DFT (r2SCAN) run on ScMg2In4 (space group Cmmm) finished: width of hyperbolic range = 0.00 eV, mean interband ε2 from 800 to 2500 nm = 49
PBEsol+DMFT run on CsCrTe2 (space group R3m), +1% biaxial strain in the (0001) plane, other dimensions held finished: largest lasting moment of a d shell in the paramagnet = 3.418 μB, largest instantaneous moment of a d shell = 3.612 μB
r2SCAN+rVV10 run on trigonal selenium, temperature: 600 K finished: median speed (heat carriers along the best direction) = 1.7 km/s, median lifetime (heat carriers along the best direction) = 2.8 ps
r2SCAN shifted to the HSE06 gap run on NaGdCu₂F₈ (space group #97) finished: refractive index at long wavelengths = 1.50, electronic permittivity = 2.24, refractive index at 589 nm = 1.50, birefringence at long wavelengths = 0.024, birefringence at 589 nm = 0.026, Abbe number = 86
r2SCAN+rVV10 run on Tl₃MgCl₅ (space group #140) finished: mean Bader basin volume (Tl) = 29.4 Å³, mean Bader basin volume (Mg) = 5.9 Å³, mean Bader basin volume (Cl) = 31.1 Å³
DFT (r2SCAN) run on Zr₃Pd₄Sb₄ (space group #6) finished: elastic constant (C44) = 45.4 GPa, elastic constant (C55) = 39.0 GPa, elastic constant (C66) = 49.9 GPa, elastic constant (C15) = 0.5 GPa, elastic constant (C25) = 6.1 GPa, elastic constant (C35) = 1.7 GPa
DFT (r2SCAN) run on Y₂RuSn₂ (space group #72) finished: interband ε2 (0.5 eV) = 51, interband ε2 (0.75 eV) = 41, interband ε2 (1 eV) = 22, interband ε2 (1.25 eV) = 26, interband ε2 (1.5 eV) = 23, interband ε2 (2 eV) = 15
r2SCAN+rVV10 run on rhombohedral InSe(0001)/rhombohedral Sr₂NBr(0001) junction finished: work of separation = 0.16 J/m², shortest distance across = 3.70 Å, interface dipole = 0.11 eV
DFT (r2SCAN) run on Cu2AlBSe4 (space group I-4) finished: band gap's slope at 300 K (by vibrations at a fixed lattice) = -0.18 meV/K, band gap's zero point shift (by vibrations at a fixed lattice) = -52 meV, band gap's shift at 300 K (by vibrations at a fixed lattice) = -85 meV
DFT (PBEsol) run on Ni₆HfGe₄ (space group #187) (remark: without LO-TO splitting) finished: highest zone-center phonon frequency = 315 cm-1
DFT (r2SCAN) run on Yb₄SiSe₃ (space group #13) finished: formation energy = -1.77 eV/atom
DFT-LDA run on CoNi₅Ti (space group #107) finished: net magnetic moment = 0.53 μB/atom
DFT (r2SCAN) run on La₂N₂Te (space group #15) finished: nearest neighbours (N–N) = 1.38 Å, nearest neighbours (La–N) = 2.30 Å, nearest neighbours (La–Te) = 3.28 Å
DFT (r2SCAN) run on VFe₂Pd₆ (space group #69) finished: net magnetic moment = 0.63 μB/atom
r2SCAN with HSE06 band edges run on Ag2ZnGeSe4 (space group I-4), Ag vacancy, site 2c at 0 0.5 0.25, in the growth that favours it most finished: formation energy with Fermi level at valence band top (charge +1) = 1.16 eV, formation energy with Fermi level at valence band top (charge 0) = 0.78 eV, formation energy with Fermi level at valence band top (charge -1) = 0.82 eV
DFT (r2SCAN) run on SrAuZn (space group #12) finished: absorption of a small sphere in water (400 to 700 nm) = 22 μm²/μm³, absorption of a small sphere in water (700 to 1350 nm) = 7.4 μm²/μm³
r2SCAN+U run on TlPb₂PuBr₈ (space group #10) finished: magnetisation = 0.13 T
SOGGA run on TiV₂CrN₄ (space group #65) (remark: doubtful: it includes the strain energy of another functional's geometry) finished: energy relative to the P2/m order = 8.791 meV/atom
DFT (r2SCAN) run on Ba₂Rh₅Ga₄ (space group #69) (remark: metallic, and in good metals electrons carry most of the heat) finished: bulk over shear modulus = 2.43, longitudinal sound speed = 4.30 km/s, transverse sound speed = 2.22 km/s, mean sound speed = 2.48 km/s, Debye temperature = 273 K, minimum lattice thermal conductivity = 0.66 W/(m K)
HISS run on Li₂AgSn (space group #216) finished: lowest optical phonon at the zone centre (negative if imaginary) = 122.0 cm⁻¹
HSE06 with spin–orbit coupling run on Zr₃Pd₄As₄ (space group #6), electrons in the conduction band finished: Seebeck coefficient at 600 K (doping 1e+18 per cm³) = -4 μV/K, Seebeck coefficient at 600 K (doping 1e+19 per cm³) = -4 μV/K, Seebeck coefficient at 600 K (doping 1e+20 per cm³) = -7 μV/K, Seebeck coefficient at 600 K (doping 1e+21 per cm³) = -23 μV/K
DFT (PBEsol) run on CuAu₅Sn₄ (space group #79) (remark: without LO-TO splitting) finished: highest zone-center phonon frequency = 187 cm-1
r2SCAN with HSE06 band edges run on Cs3LiTi7O16 (space group P1), Ti vacancy, site 1a at 0.2 0.1 0.62 finished: unpaired electrons (charge -2) = 0.00, unpaired electrons (charge -4) = 0.00
r2SCAN with HSE06 band edges run on Ba₂WO₃F₄ (space group #9), point defect v(Ba), Wyckoff position 4a at (0, 0.12, 0), chemical potentials most favourable to the defect finished: formation energy with Fermi level in mid gap = 2.84 eV